At the r²SCAN level, MgPd2 in Pnma shows a single-crystal elastic constant C44 of 66.0 GPa, a single-crystal elastic constant C55 of 20.8 GPa and a single-crystal elastic constant C66 of 62.0 GPa.

According to r2SCAN+U, CrCmTeO6 in No. 163 has a shortest Te–O bond length of 1.93 Å, a shortest Cr–O bond length of 1.99 Å and a shortest Cm–O bond length of 2.38 Å.